Simulation summary

Calculations on monoclinic promethium yttrium chloride (PmYCl3) in C2/m with r²SCAN+rVV10 yield a hole mass (along b) of 1.5 m_e, a hole mass (along a) of 1.8 m_e and a hole mass (normal to the ab plane) of 48 m_e. Calculations on Ni2Mn3Nb(PO4)6 in P1 with r²SCAN+U yield a volume of 12.1 Å³/atom. Calculations on interstitial H in Sr2ZnMoO6 in I4/m with r²SCAN with HSE06 band edges (remark: further charges may be stable) yield an emission width at 300 K (hole capture at charge 0) of 0.61 eV. With PET-OMat-S (machine-learned potential), we obtain for trigonal ordered Sn0.25Si0.25Ge0.5 in P3m1 (remark: without LO-TO splitting) a highest zone-center phonon frequency of 371 cm-1. Calculations on hexagonal intermetallic IrPd5 in P-6m2 with DFT (r2SCAN) yield an absorption of a small sphere in water (400 to 700 nm) of 13 μm²/μm³ and an absorption of a small sphere in water (700 to 1350 nm) of 3.0 μm²/μm³. Calculations on Mn2CrO5 in P2/c with r²SCAN+U shifted to the HSE06 gap yield a refractive index at 589 nm (at 6° from c) of 3.13, a refractive index at 589 nm (nearly perpendicular to the bc plane) of 3.27 and a refractive index at 589 nm (along b) of 3.56. With r²SCAN+U+rVV10, we obtain for trigonal nickel hafnium chloride (NiHfCl6) in P-31c a mean Bader basin volume (Ni) of 10.1 Å³, a mean Bader basin volume (Hf) of 11.4 Å³ and a mean Bader basin volume (Cl) of 28.4 Å³. With r²SCAN+rVV10, we obtain for tetragonal silver zinc telluride (AgZnTe2) in I-42d a formation energy of -0.18 eV/atom. Calculations on Fm-3m Ag(111) on P-62m NaO(10-10) with r²SCAN+rVV10 with HSE06 band edges (remark: this method failed a lab check: a barrier's change between two metals on one substrate) yield an electron barrier of 2.09 eV and a hole barrier of 1.88 eV. Calculations on tetragonal Cu2CdSiTe4(103) on top of rhombohedral AgScO2(0001) with r²SCAN+rVV10 with HSE06 band edges yield a valence offset (film less substrate) of 0.764 eV and a conduction offset (film less substrate) of -1.62 eV. Calculations on tetragonal platinum gold bismuth antimonide (Pt7AuBi2Sb2) in I4/mmm with DFT (r2SCAN) yield an interband ε2 (3 eV) of 12 and an interband ε2 (5 eV) of 5.9. With DFT-PBEsol, we obtain for Ra4SO3 in C2/m a shear modulus (Hill average) of 17.51 GPa, a Young's modulus (Hill average) of 45.68 GPa, a highest zone-centre vibration of the computed cell of 370.7 cm⁻¹, an energy of mixing from RaO and RaS in the P63/mmc structure of 80.03 meV/atom, a Poisson's ratio (Hill average) of 0.304 and a longitudinal speed of sound in a polycrystal of 2.838 km/s. Calculations on monoclinic scandium molybdenum tin carbide (Sc4Mo2Sn3C3) in C2/c with DFT (r2SCAN) yield a volume of 16.5 Å³/atom. With DFT (r2SCAN), we obtain for the (Sc_Hf + Y_Hf) complex in monoclinic HfO2 in P21/c a metastable transition level above valence band (0/-1) of 0.42 eV and a metastable transition level above valence band (-1/-2) of 0.25 eV. With DFT (r2SCAN), we obtain for hexagonal intermetallic CaAg3Al2 in P6/mmm a shear modulus of 40.8 GPa, a Young's modulus of 105 GPa, a Poisson ratio of 0.28, a density of 5.87 g/cm³, a hydrostatic bulk modulus of 80.6 GPa and a universal anisotropy index of 0.07. Calculations on rhombohedral intermetallic Sc4Ru2PdSn in R-3m with DFT (r2SCAN) yield a states at the Fermi level of 0.51 per eV per atom. Calculations on orthorhombic Cr2 O9 P2 Zn1 in Pnma with hybrid DFT (HSE06) yield a theoretical band gap of 3.93 eV. Calculations on an In_i center in spinel ZnIn2O4 in Fd-3m with r²SCAN with HSE06 band edges (remark: further charges may be stable) yield a transition level above valence band (+3/+2) of 2.71 eV, a transition level below conduction band (+3/+2) of 0.24 eV, a transition level above valence band (+2/+1) of 2.84 eV, a transition level below conduction band (+2/+1) of 0.11 eV, a transition level above valence band (+1/0) of 2.92 eV and a transition level below conduction band (+1/0) of 0.03 eV. Calculations on tetragonal yttrium iron ruthenium carbide (Y2FeRuC2) in P42/mcm with DFT-PBEsol yield a shear modulus of 69 GPa and a Young's modulus of 178 GPa. Calculations on TaNb14Ru in P4/mmm with DFT (r2SCAN) yield an interband ε2 (3 eV) of 18 and an interband ε2 (5 eV) of 19. Calculations on monoclinic Ag1 Hg1 Sb1 Se2 in P21/m with HSE06 with spin–orbit coupling yield a undoped Seebeck coefficient (600 K) of -82 μV/K and a undoped Seebeck coefficient (900 K) of -77 μV/K. Calculations on Ca5S4Se in C2/m with DFT (r2SCAN) yield a volume of 23.8 Å³/atom. Calculations on monoclinic Al2 B1 In1 N4 in Cm with DFT (r2SCAN) yield a volume of 10.5 Å³/atom. Calculations on a V_O^{×} center (3-fold site) in monoclinic Ca1 H1 K3 O8 P2 in C2/m (30-atom cell, chemical potentials of the pure elements) with r²SCAN-L (remark: doubtful: it includes the strain energy of another functional's geometry) yield a formation energy of 4.83 eV.